compound & space group & case & method & remark & result \\
\hline
CrRbGe₂Cl₈ & P3̄, #147 & - & r2SCAN+U+rVV10 & - & electron density-of-states effective mass 4.8 m_e; electron effective density of states (Nc) at 300 K 2.6e+20 cm^-3; energy offset of the next same-spin conduction band 0.05 eV; energy separation to the opposite-spin conduction band minimum 0.95 eV; m_h 3.3 m_e; density-of-states mass m_d* for holes 3.7 m_e \\
Pb2SnMgSe4 & Pm & - & PBEsol & - & K_0 23 GPa \\
intermetallic IrPtZn₅ & P4/mmm, #123 & - & r2SCAN & - & theoretical energy gap 0.0 eV \\
ScPSe2S2 & P-1 & at 300 K & r2SCAN+rVV10 & - & median speed of the phonons responsible for heat conduction along the easiest heat-flow direction 1.9 km s⁻¹; median heat-carrier lifetime in the most thermally conductive direction 12 ps \\
intermetallic Hf₆PtSn & P3̄, #147 & - & r2SCAN & - & DOS near E_F (about ±0.4 eV) 0.782 states/eV per atom; energy difference ΔE with respect to the Pm3̄ ordered configuration -32.37 meV per atom \\
NiSeO4·H2O & C2/c & - & r2SCAN+U & - & maximum sphere-projected spin moment 1.72 Bohr magnetons; stabilization energy of the best altermagnetic state over the best competing magnetic state -3.2 meV per magnetic atom \\
intermetallic Ti₂Ni₂Cu₃ & C2/m, #12 & - & r2SCAN & - & ρλ product along the least favorable axis 41.1 ×10⁻¹⁶ Ω m² \\
SrMg2O3 & Immm & - & r2SCAN0 & - & volume per atom 12 Å3/atom \\
intermetallic NbCoAu & Cmcm, #63 & - & r2SCAN & - & single-crystal elastic constant C44 73.4 GPa; single-crystal elastic constant C55 94.1 GPa; single-crystal elastic constant C66 66.1 GPa \\
amorphous ZrN (atomic ratio Zr:N = 63:37) & - & - & r2SCAN & a learned potential made the glass; some cells are partly ordered & material density 6.50 g/cm³ \\
CuLi₂Cs₃SeS₂ & Pmmn, #59 & - & rev-vdW-DF2 & - & D_calc 4.42 g/cm³; formation energy with respect to competing phases 54 meV per atom \\
Co₃Fe₄P₆O₂₄ & P1̄, #2 & - & r2SCAN+U & - & theoretical energy gap 1.9 eV \\
P-62m TaN(10-10) on Pnma CaZrO3(100), fit 3 & - & - & r2SCAN+rVV10 & - & minimum atom–atom distance between film and substrate 1.96 Å \\
C₅H₅ClN₄ & Cmce, #64 & - & r2SCAN+rVV10 & - & theoretical energy gap 3.0 eV \\
K-type europium disilicate & - & - & r2SCAN shifted to the HSE06 gap & - & energy at which direct absorption first reaches 1 per micrometre 2.77 eV; theoretical energy difference ΔE (absorption onset minus band gap) 0.00 eV; energy at which direct absorption first reaches 10 per micrometre 2.91 eV; α at 589 nm (direct transitions only) 0.00 per μm; ideal PCE at 0.5 μm absorber thickness (direct transitions only) 7.5 % \\
amorphous Hf45Y31Ta24 oxide & - & - & r2SCAN with HSE06's shift & a learned potential made the glass & theoretical Tauc bandgap E_g 5.02 eV; index of refraction at 633 nm 2.087 \\
two-layer Mg₂Tl₂Se₅ & - & - & r2SCAN+rVV10 & - & normal stiffness 40.3 GPa/nm; interlayer shear stiffness 8.8 GPa/nm; interlayer gap between outermost atomic planes 3.009 Å \\
CuV₃P₆O₂₄ & R3, #146 & - & r2SCAN & - & single-crystal elastic constant C11 139 GPa; single-crystal elastic constant C12 14.6 GPa; single-crystal elastic constant C13 45.7 GPa; single-crystal elastic constant C33 95.9 GPa; single-crystal elastic constant C44 46.3 GPa; single-crystal elastic constant C14 -5.5 GPa \\
Mg7InBi6 & R3 & - & r2SCAN+rVV10 & - & partial DOS of In 5s states at E_F per eV and In atom 0.024; partial DOS of In 5p states at E_F per eV and In atom 0.059; partial DOS of Bi 6s states at E_F per eV and Bi atom 0.004; partial DOS of Bi 6p states at E_F per eV and Bi atom 0.73 \\
intermetallic MgSc₅Ni₃Au₃ & Imm2, #44 & - & PET-OMat-S (machine-learned potential) & - & lowest q = 0 optical phonon frequency ν_opt (minus sign if imaginary) 21.41 1/cm \\
intermetallic HoSc₂Mn₉ & R3̄m, #166 & - & r2SCAN & 4f moments left out & net magnetic moment μ 0.0 Bohr magnetons per atom \\
ML arsenene in contact with Pt₃Sn (111) & - & - & r2SCAN+rVV10 & - & unrelaxed work of separation W_sep 1.480 J/m^2; monolayer–substrate separation 2.456 Å; contact work function 5.000 eV; vacuum-level shift ΔE_vac upon sheet adsorption -0.548 eV \\
lutetium tungsten oxide Lu₂WO₆ & P2₁2₁2₁, #19 & Mn on the W site (MnW) & r2SCAN with HSE06 band edges & - & (3−/2−) triple acceptor level above the valence band 4.58 eV; (3−/2−) triple acceptor level below the conduction band 0.39 eV \\
magnesium scandium molybdenum oxide MgScMoO₄ & Imma, #74 & - & r2SCAN+U & - & convex hull distance ΔE_hull 13 meV per atom; D_calc 4.54 g/cm³ \\
GaBaP₂N₅ & P2₁2₁2₁, #19 & - & r2SCAN+rVV10 & - & K_0 165 GPa \\
Cs₂SnN₆H₁₂ & P3̄, #147 & - & r2SCAN+rVV10 shifted to the HSE06 gap & - & energy at which direct absorption first reaches 1 per micrometre 4.63 eV; theoretical energy difference ΔE (absorption onset minus band gap) 0.39 eV; energy at which direct absorption first reaches 10 per micrometre 5.85 eV; α at 589 nm (direct transitions only) 0.00 per μm; ideal PCE at 0.5 μm absorber thickness (direct transitions only) 0.0 % \\
ordered W₀.₈₇₅Mo₀.₁₂₅Se₂ & P6̄m2, #187 & - & r2SCAN+rVV10 & - & hole effective mass in the ab plane 0.80 m_e; effective hole mass along the crystallographic c axis 1.0 m_e \\
aluminum (100) [Fm3̄m] on top of molybdenum dioxide (101) [P4₂/mnm], lattice match 2 & - & - & r2SCAN+rVV10 & - & ideal work of separation (W_sep) 2.29 J/m^2; minimum atom–atom distance between film and substrate 1.79 Å \\
samarium orthoantimonate & P2₁/c, #14 & - & r2SCAN & - & Sm 5d orbital occupancy per atom 1.1; occupied Sm 5d band center relative to the valence band maximum -2.21 eV; Sb 5s orbital occupancy per atom 0.7; occupied Sb 5s band center relative to the valence band maximum -7.75 eV; Sb 5p orbital occupancy per atom 1.1; occupied Sb 5p band center relative to the valence band maximum -4.29 eV \\
Sr₂Si₅N₈ & Pmn2₁, #31 & at 600 K & r2SCAN & - & grain-interior phonon thermal conductivity parallel to a at 100 nm grain size 2.9 W m-1 K-1; κ_L along b in a single 100 nm grain 2.1 W m-1 K-1; lattice thermal conductivity along the c axis within a single 100 nm grain 2.6 W m-1 K-1 \\
beta-gallium oxide & C2/m, #12 & F-Fe pair (FO–FeGa) & HSE06 & shallow levels aren't counted & maximum stable defect charge q 2 e; lowest stable charge state 0 e \\
pilsenite (Bi₄Te₃) & - & - & r2SCAN+rVV10 & - & partial DOS of Bi 6s states at E_F per eV and Bi atom 0.001; partial DOS of Bi 6p states at E_F per eV and Bi atom 0.024; partial DOS of Te 5s states at E_F per eV and Te atom 0.004; partial DOS of Te 5p states at E_F per eV and Te atom 0.007 \\